Computed values

When SrMg2Al [Cmcm, no. 63] is calculated with r²SCAN, the minimum Mg–Al interatomic distance is 2.93 angstrom and the minimum Sr–Al interatomic distance is 3.34 angstrom. We ran r²SCAN on La12Ni6Sb [Im-3, no. 204] and found that its shortest Ni–Ni bond length is 2.55 angstrom, its minimum La–Ni interatomic distance is 2.76 angstrom and its minimum La–Sb interatomic distance is 3.71 angstrom. We ran r²SCAN on La2Rh4PtGe3 [P-4m2] and found that its minimum Rh–Ge interatomic distance is 2.42 angstrom, its minimum Rh–Pt interatomic distance is 2.61 angstrom and its minimum La–Rh interatomic distance is 3.16 angstrom. We ran r²SCAN on Ni2VGe [P4/mmm, no. 123] and found that its minimum Ni–Ge interatomic distance is 2.57 angstrom and its minimum Ni–V interatomic distance is 2.57 angstrom. We ran r²SCAN+rVV10 on Fr2SnAs2S6 [P-3m1] and found that its minimum As–S interatomic distance is 2.25 angstrom, its minimum Sn–S interatomic distance is 2.58 angstrom and its minimum Fr–As interatomic distance is 3.68 angstrom. We ran r²SCAN on La4NiAg3 [P4/mmm] and found that its minimum La–Ni interatomic distance is 3.09 angstrom and its minimum La–Ag interatomic distance is 3.27 angstrom. When Ca5LaMg6 [Immm, no. 71] is calculated with r²SCAN, the minimum Ca–Mg interatomic distance is 3.43 angstrom and the minimum La–Mg interatomic distance is 3.44 angstrom. We ran r²SCAN on MgPdGa5 [P4/mmm, no. 123] and found that its minimum Pd–Ga interatomic distance is 2.60 angstrom, its shortest Ga–Ga bond length is 2.73 angstrom and its minimum Mg–Ga interatomic distance is 2.84 angstrom. When LaRh3Al2 [P6/mmm] is calculated with r²SCAN, the minimum Rh–Al interatomic distance is 2.48 angstrom and the minimum La–Al interatomic distance is 3.29 angstrom. We ran r²SCAN on Sr2RhZn5 [I4mm] and found that its minimum Rh–Zn interatomic distance is 2.46 angstrom, its shortest Zn–Zn bond length is 2.55 angstrom and its minimum Sr–Zn interatomic distance is 3.19 angstrom. When Rh2NiGa [P4/mmm, no. 123] is calculated with r²SCAN, the minimum Rh–Ga interatomic distance is 2.56 angstrom and the minimum Rh–Ni interatomic distance is 2.56 angstrom. We ran r²SCAN+rVV10 on Fr3Rb2AuSb2 [R-3m, no. 166] and found that its minimum Au–Sb interatomic distance is 2.67 angstrom, its minimum Rb–Sb interatomic distance is 3.72 angstrom, its minimum Fr–Au interatomic distance is 3.76 angstrom and its minimum Fr–Rb interatomic distance is 3.95 angstrom. We ran r²SCAN on Ru2SnGe [P4/mmm, no. 123] and found that its minimum Ru–Ge interatomic distance is 2.63 angstrom and its minimum Ru–Sn interatomic distance is 2.77 angstrom. We ran r²SCAN on La2RhGa7 [P-4m2, no. 115] and found that its shortest Ga–Ga bond length is 2.53 angstrom, its minimum Rh–Ga interatomic distance is 2.53 angstrom and its minimum La–Ga interatomic distance is 3.29 angstrom. When Y3In [Immm, no. 71] is calculated with r²SCAN, the minimum Y–In interatomic distance is 3.20 angstrom. When Na2Ca3I8 [C2/m, no. 12] is calculated with r²SCAN+rVV10, the minimum Na–I interatomic distance is 3.06 angstrom and the minimum Ca–I interatomic distance is 3.07 angstrom.